Computed values

La2MnIr3As4 in P-4m2 | DFT (r2SCAN) | field gradient Vzz (La): 1.58 ×10²¹ V/m² | field gradient's asymmetry (La): 0.55 | quadrupole coupling size (La): 7.88 MHz | highest NQR line (La): 1.64 MHz | field gradient Vzz (Mn): 0.45 ×10²¹ V/m²
As2 Gd1 La1 O2 Zn2 in P4mm, no. 99 | DFT (r2SCAN) | field gradient Vzz (O): -1.04 ×10²¹ V/m² | field gradient's asymmetry (O): 0.14 | quadrupole coupling size (O): 0.645 MHz | highest NQR line (O): 0.193 MHz